Simulation summary

When trigonal W3S5Se [P3m1] is calculated with GFN1-xTB (tight binding) (remark: doubtful: it relaxed to a cell whose proportions differ from the given one's by over 8%), the unit cell volume is 154.4 Å³ and the number of atoms in the cell is 9.
We ran r2SCAN+rVV10 on rhombohedral PrInTe2 [R-3m] and found that its unit cell volume (hexagonal axes) is 423.8 Å³ and its number of atoms in the cell is 12.
We ran PBEsol on LaAgPt2Tl2 [Cccm] and found that its unit cell volume is 518.9 Å³ and its number of atoms in the cell is 24.
We ran SevenNet-0 (machine-learned potential) on half-Heusler MgCuBi [F-43m] and found that its unit cell volume is 269.3 Å³ and its number of formula units Z is 4.
When TaNiTi2 [P4/mmm] is calculated with PET-OMat-S (machine-learned potential), the unit cell volume is 62.52 Å³ and the number of formula units Z is 1.
When rock-salt ZrC [Fm-3m] is calculated with PW91, the unit cell volume is 103.8 Å³ and the number of formula units Z is 4.
When orthorhombic PdCo3B2 [Fmm2] is calculated with PET-OMat-S (machine-learned potential), the unit cell volume is 228.9 Å³ and the number of atoms in the cell is 24.
When monoclinic ThHf2O6 [C2/m] is calculated with r2SCAN, the unit cell volume (Z = 2) is 261.7 Å³.
When tetragonal Mg2NbIn [P4/mmm] is calculated with r2SCAN, the unit cell volume is 78.36 Å³, the number of formula units Z is 1 and the volume per atom is 19.59 Å³.
We ran r2SCAN+rVV10 on monoclinic AgZnInTe3 [Cm] and found that its unit cell volume is 379.0 Å³, its number of atoms in the cell is 12 and its volume per atom is 31.58 Å³.
When Cs2NaAlP2 [Ibam] is calculated with r2SCAN+rVV10, the unit cell volume is 680.9 Å³, the number of formula units Z is 4 and the volume per atom is 28.37 Å³.
When Mn2NbV3O12 [C2/m] is calculated with r2SCAN+U, the unit cell volume (Z = 4) is 838.1 Å³.
When ScHf2Sn [Cmcm] is calculated with r2SCAN, the unit cell volume (Z = 4) is 373.6 Å³.
When tetragonal Cd2SSe [P-4m2] is calculated with PBE, the unit cell volume (4 atoms) is 112.1 Å³.
We ran PBE on cubic ZrNiCuSn [F-43m] and found that its unit cell volume is 259.7 Å³ and its number of formula units Z is 4.
We ran r2SCAN on orthorhombic MgAu3Ga [Pmmn] and found that its unit cell volume is 182.4 Å³, its number of atoms in the cell is 10 and its volume per atom is 18.24 Å³.